compound & symmetry & theory & calculated band gap [eV] \\
\hline
Ag$_2$Cu$_2$Cl$_5$ & P2$_1$/m & r2SCAN+U+rVV10 & 0.19 \\
CdPb4SeSTe3 & Cm, #8 & B1WC & 1.02 \\
Ta$_5$Al$_2$C$_3$ & R$\bar{3}$m & r²SCAN & 0.00 \\
Ba$_4$SrSn$_5$O$_{15}$ & R$\bar{3}$m & HSE06 & 2.62 \\